Calculated properties

r²SCAN predicts that hexagonal LaPd6As4 (#187) has a La 5d electron count per atom (filled states) of 2.2, a mean energy of the filled lanthanum 5d states measured from the Fermi level of -3.11 eV, a La 4f electron count per atom (filled states) of 0.2, a mean energy of the filled lanthanum 4f states measured from the Fermi level of -2.40 eV, a Pd 4d electron count per atom (filled states) of 9.2 and a mean energy of the filled palladium 4d states measured from the Fermi level of -3.43 eV.
r2SCAN+rVV10 predicts that triclinic C11H10Cl2CuIN2S2 (#2) has a stiffness coefficient c45 of 1.8 GPa, a stiffness coefficient c46 of -3.7 GPa and a stiffness coefficient c56 of -0.4 GPa.
r²SCAN predicts that monoclinic Ba2Ni2GeP (#12) has an E_f of -0.77 eV per atom.
DD-RSH-CAM predicts that Al on Si's site in tetragonal SiS2 (I-42d) (remark: further charges may be stable) has a (+2/+1) level relative to the valence band maximum of 0.31 eV, a (+2/+1) level's depth below the conduction band minimum of 4.60 eV, a (+1/0) level relative to the valence band maximum of 0.74 eV, a donor ionization energy (+1/0) of 4.17 eV, an acceptor ionization energy (0/-1) of 0.95 eV and a (0/-1) level's depth below the conduction band minimum of 3.96 eV.
r2SCAN+rVV10 predicts that Im-3m Li(100) on Pm-3n Nb3Au(100) has a W_sep of 2.23 J/m², a shortest nearest-neighbour distance across the interface of 2.56 Å and a work function of the film minus that of the substrate of -1.48 eV.
r²SCAN gives tetragonal Sc11Ge10 (#139) (temperature: 300 K) a cubic force at classical thermal amplitudes (% of harmonic) of 17, a 4ph percentage of the scattering rate of heat-carrying modes of 6 and a wave-like tunneling share of κL in percent of 16.
r²SCAN predicts that orthorhombic Ca11InP9 (#45) has a mean Bader atomic volume of calcium of 14.2 Å^3, a mean Bader atomic volume of indium of 20.6 Å^3 and a mean Bader atomic volume of phosphorus of 34.6 Å^3.
r2SCAN+U shifted to the HSE06 gap gives monoclinic ZnMnF5 (#15) a long-wavelength refractive index of 1.56, a clamped-ion dielectric permittivity ε(∞) of 2.42, an index of refraction at 589 nm of 1.58, a Δn(λ → ∞) of 0.151, a birefringence at 589 nm of 0.169 and a Vd of 36.
r²SCAN gives Zr3Mo3C4 (C2) a density of electronic states g(E) within roughly 0.2 eV on either side of the Fermi level of 0.509 states/eV per atom.
PET-OMat-S (machine-learned potential) predicts that Ti2Mo2Rh (I4/mmm) has a lowest Γ-point phonon frequency excluding acoustic modes (imaginary reported as negative) of 119.1 cm-1.
r2SCAN+U gives monoclinic Na2CuFeO4 (#10) a Cu 3d electron count per atom (filled states) of 9.0, an occupied Cu 3d band center relative to the valence band maximum of -4.89 eV, a Fe 3d electron count per atom (filled states) of 5.7, an occupied Fe 3d band center relative to the valence band maximum of -5.70 eV, an O 2p electron count per atom (filled states) of 5.2 and an occupied O 2p band center relative to the valence band maximum of -2.68 eV.
r2SCAN+rVV10 predicts that Si2N2O (110) with a CuTe (001) overlayer has a shortest nearest-neighbour distance across the interface of 2.85 Å and a dipole-induced potential shift at the interface of -1.00 eV.
r²SCAN gives monoclinic Eu2InNbO6 (#14) an energy above the convex hull of 9 meV/atom, a cohesion energy of 5.90 eV per atom and a mass density of 7.60 g/cc.
r2SCAN+rVV10 predicts that monoclinic CrPSe3S (#12) has an electron effective mass along the b axis of 0.41 m_0, an effective mass of electrons at an angle of 4° to the normal of the (100) plane of 0.50 m_0 and an electron effective mass at 4° from the c axis of 3.4 m_0.
r2SCAN + SOC predicts that orthorhombic NbVNi3 (#63) has an orbital magnetic moment of vanadium with spins along the b axis of -0.003 μB and a V orbital magnetic moment (spin quantization axis along c) of 0.000 μB.
r2SCAN+rVV10 predicts that hexagonal Si3N4 (11-20) with a ScNiSb (110) overlayer has a W_sep of 2.18 J/m², a shortest nearest-neighbour distance across the interface of 1.95 Å and a dipole-induced potential shift at the interface of -3.52 eV.
r²SCAN predicts that cubic V6CrSn (#200) has a density of states at the Fermi level with spin-orbit coupling of 0.48 per eV per atom.
optB88-vdW predicts that hexagonal ReTe2 (rhenium ditelluride) (#194) has a lowest Γ-point phonon frequency excluding acoustic modes (imaginary reported as negative) of 15.01 cm-1.
r²SCAN predicts that monoclinic Zr2Pd5Pt5 (#12) has a partial DOS of Zr 4d states at EF per eV and Zr atom of 0.25, a partial DOS of Pd 4d states at EF per eV and Pd atom of 0.56 and a partial DOS of Pt 5d states at EF per eV and Pt atom of 0.55.
HSE06 gives triclinic AgVP2Se6 (#1) a theoretical VBM–CBM gap of 1.53 eV.
r2SCAN with HSE06 band edges gives Nb3Ga/CdZnTe2 (001) (remark: this method failed its lab check) a Schottky barrier Φn of 0.78 eV and a Schottky barrier Φp of 0.70 eV.
r²SCAN predicts that orthorhombic La5IrGa2 (#55) has a lightness in the CIE L*a*b* color space of 79, an a* value of -2, a CIE b* of 8 and a CIELAB chroma C* of 8.
r²SCAN predicts that molybdenite (molybdenum(IV) sulfide) (#194) has a CBM shift per unit temperature at 300 K excluding lattice expansion of -0.18 meV/K, a conduction band edge shift due to zero-point motion in a fixed cell of -38 meV and a conduction band edge shift at 300 K (fixed lattice) of -70 meV.
r²SCAN gives thortveitite-type cadmium pyrovanadate (remark: without LO-TO splitting) a highest Γ-point phonon frequency of 930 cm-1.